Simulation summary

C16H8Br2F4N2 (P-1) by r2SCAN+rVV10 shifted to the HSE06 gap → E_onset (direct absorption, α = 1/μm) 4.18 eV, computed absorption onset relative to the band gap 0.09 eV, E_onset (direct absorption, α = 10/μm) 4.19 eV, linear absorption coefficient (direct transitions, 589 nm) 0.00 per μm, η_max of an ideal 0.5 μm thick solar cell (direct transitions only) 0.0 %
orthorhombic perovskite cesium calcium iodide by r2SCAN shifted to the HSE06 gap with spin–orbit coupling → E_onset (direct absorption, α = 1/μm) 4.92 eV, computed absorption onset relative to the band gap 0.07 eV, E_onset (direct absorption, α = 10/μm) 5.24 eV, linear absorption coefficient (direct transitions, 589 nm) 0.00 per μm, η_max of an ideal 0.5 μm thick solar cell (direct transitions only) 0.0 %
Ag2VO(P2O7) (P2_1/c) by r2SCAN+U shifted to the HSE06 gap → E_onset (direct absorption, α = 1/μm) 3.84 eV, computed absorption onset relative to the band gap 0.23 eV, E_onset (direct absorption, α = 10/μm) 4.30 eV, linear absorption coefficient (direct transitions, 589 nm) 0.00 per μm, η_max of an ideal 0.5 μm thick solar cell (direct transitions only) 0.2 %
HoSCl (Pmmn) by r2SCAN+rVV10 shifted to the HSE06 gap (remark: 4f levels left out) → E_onset (direct absorption, α = 1/μm) 4.39 eV, computed absorption onset relative to the band gap 0.57 eV, E_onset (direct absorption, α = 10/μm) 4.47 eV, linear absorption coefficient (direct transitions, 589 nm) 0.00 per μm, η_max of an ideal 0.5 μm thick solar cell (direct transitions only) 0.0 %
sodium hexafluoroplumbate (P4_2/mnm) by r2SCAN shifted to the HSE06 gap → E_onset (direct absorption, α = 1/μm) 5.95 eV, computed absorption onset relative to the band gap 0.28 eV, E_onset (direct absorption, α = 10/μm) 6.25 eV, linear absorption coefficient (direct transitions, 589 nm) 0.00 per μm, η_max of an ideal 0.5 μm thick solar cell (direct transitions only) 0.0 %
silver hexafluorogermanate (P2_1/c) by r2SCAN shifted to the HSE06 gap → E_onset (direct absorption, α = 1/μm) 4.88 eV, computed absorption onset relative to the band gap 0.66 eV, E_onset (direct absorption, α = 10/μm) 7.65 eV, linear absorption coefficient (direct transitions, 589 nm) 0.00 per μm, η_max of an ideal 0.5 μm thick solar cell (direct transitions only) 0.0 %
RbZn2(BO3)Cl2 (R32) by r2SCAN shifted to the HSE06 gap → E_onset (direct absorption, α = 1/μm) 5.99 eV, computed absorption onset relative to the band gap 0.38 eV, E_onset (direct absorption, α = 10/μm) 6.69 eV, linear absorption coefficient (direct transitions, 589 nm) 0.00 per μm, η_max of an ideal 0.5 μm thick solar cell (direct transitions only) 0.0 %
BaVO2(SeO3)F (Pbca) by r2SCAN shifted to the HSE06 gap → E_onset (direct absorption, α = 1/μm) 4.60 eV, computed absorption onset relative to the band gap 0.03 eV, E_onset (direct absorption, α = 10/μm) 4.72 eV, linear absorption coefficient (direct transitions, 589 nm) 0.00 per μm, η_max of an ideal 0.5 μm thick solar cell (direct transitions only) 0.0 %
C14H38N4NiO10 (P-1) by r2SCAN+rVV10 shifted to the HSE06 gap → E_onset (direct absorption, α = 1/μm) 5.27 eV, computed absorption onset relative to the band gap 2.47 eV, E_onset (direct absorption, α = 10/μm) 5.90 eV, linear absorption coefficient (direct transitions, 589 nm) 0.00 per μm, η_max of an ideal 0.5 μm thick solar cell (direct transitions only) 0.4 %
C3H4BrN3O3Pb (Pna2_1) by r2SCAN+rVV10 shifted to the HSE06 gap → E_onset (direct absorption, α = 1/μm) 4.33 eV, computed absorption onset relative to the band gap 0.02 eV, E_onset (direct absorption, α = 10/μm) 5.61 eV, linear absorption coefficient (direct transitions, 589 nm) 0.00 per μm, η_max of an ideal 0.5 μm thick solar cell (direct transitions only) 0.0 %
NaLi2AsF6 (R3) by r2SCAN shifted to the HSE06 gap → E_onset (direct absorption, α = 1/μm) 6.89 eV, computed absorption onset relative to the band gap 0.06 eV, E_onset (direct absorption, α = 10/μm) 6.92 eV, linear absorption coefficient (direct transitions, 589 nm) 0.00 per μm, η_max of an ideal 0.5 μm thick solar cell (direct transitions only) 0.0 %
Ca3CuNi2(PO4)4 (C2/c) by r2SCAN+U shifted to the HSE06 gap → E_onset (direct absorption, α = 1/μm) 4.14 eV, computed absorption onset relative to the band gap 0.12 eV, E_onset (direct absorption, α = 10/μm) 5.07 eV, linear absorption coefficient (direct transitions, 589 nm) 0.00 per μm, η_max of an ideal 0.5 μm thick solar cell (direct transitions only) 0.0 %